Simulation summary

EuMgH4 (Cmc21, #36) was studied in r2SCAN and HSE06, where its maximum longitudinal piezoelectric stress coefficient equals 0.62 C m⁻², its maximum longitudinal piezoelectric strain coefficient equals 20.1 pC/N, its largest piezoelectric shear constant d equals 24.3 pC/N, its magnitude of dh equals 6.1 pC/N, its highest longitudinal piezoelectric coefficient g equals 184 mV m/N and its max. thickness-mode k² equals 6.5 %.